DFT results

compound, space group, system, method, result
NaYZn17, R3m, -, DFT (r2SCAN), mean E_vac for a set of vacancies 0.69 eV
C10H10Br2N2, P-1, at 1 gigapascals, HSE06+D3(BJ), volume 10.9 A^3/atom